## magnesium cadmium fluoride Mg<sub>2</sub>CdF<sub>6</sub> (No. 162), (10-11) facet
r²SCAN results
energy of adsorption of CO (r²SCAN meta-GGA): -0.49 eV